{"compound": "Pd10CdIn", "space_group": "C2/m", "method": "HSEsol", "conventional cell volume [Å³]": 361.5, "number of formula units Z": 2}
{"compound": "PbSm2ZrO7", "space_group": "P4_122", "method": "r2SCAN", "unit cell volume [Å³]": 616.0, "number of formula units Z": 4}
{"compound": "Nb2IrSi2", "space_group": "C2/m", "method": "r2SCAN", "cell volume V (20 atoms) [Å³]": 305.2, "volume per atom [Å³]": 15.26}
{"compound": "Al4RhNi", "space_group": "I422", "method": "r2SCAN", "cell volume [Å³]": 178.3, "number of atoms in the cell": 12, "volume per atom [Å³]": 14.86}
{"compound": "ScBi2S4Cl", "space_group": "C2/m", "method": "PBEsol", "cell volume [Å³]": 356.1, "number of formula units Z": 2, "volume per atom [Å³]": 22.25}
{"compound": "TiSnSb", "space_group": "Fddd", "method": "r2SCAN", "unit-cell volume [Å³]": 1047, "number of atoms in the cell": 48}
{"compound": "HfZrTi2O8", "space_group": "Pmm2", "method": "PBE+D3(BJ)", "unit cell volume [Å³]": 126.2, "number of formula units Z": 1}
{"compound": "half-Heusler TiIrAs", "space_group": "F-43m", "method": "LDA", "cell volume (12 atoms) [Å³]": 198.3}
{"compound": "Bi2O3", "space_group": "Pbca", "method": "PBEsol", "unit cell volume (Z = 8) [Å³]": 709.6}
{"compound": "Ni2BiSb", "space_group": "P-6m2", "method": "PBE", "volume of the conventional unit cell [Å³]": 75.26, "number of atoms in the cell": 4}
{"compound": "Hf2Bi", "space_group": "I4/mmm", "method": "r2SCAN+rVV10", "volume of the unit cell [Å³]": 275.2, "number of formula units Z": 4}
{"compound": "Pt5Cu", "space_group": "P4/mmm", "method": "PBEsol", "cell volume [Å³]": 86.69, "number of formula units Z": 1}